We ran DFT-r2SCAN on LaNiP in P63/mmc and found that its highest mode slope is 5.9 cm-1/GPa, its highest mode Gruneisen parameter is 2.33, its least Gruneisen parameter of modes from 50 cm-1 is 0.4 and its bulk modulus is 111 GPa.

When Y3MnAlS7 in P6_3, #173 is calculated with DFT-r2SCAN, the highest mode slope is 7.4 cm-1/GPa, the highest mode Gruneisen parameter is 0.96, the least Gruneisen parameter of modes from 50 cm-1 is -0.2 and the bulk modulus is 63 GPa.

When Li2VF6 in P4_2/mnm, #136 is calculated with r2SCAN+U, the highest mode slope is 5.9 cm-1/GPa, the highest mode Gruneisen parameter is 0.49, the least Gruneisen parameter of modes from 50 cm-1 is -3.9 and the bulk modulus is 57 GPa.